Calculated properties

When Ta3NbC4 in No. 65 is calculated with MACE-MPA-0 (machine-learned potential), the cell volume is 180.0 Å³ and the number of formula units Z is 2.

We ran DFT-PBEsol on Nb2PtNi in No. 11 and found that its conventional cell volume is 119.4 Å³, its number of atoms in the cell is 8 and its volume per atom is 14.92 Å³.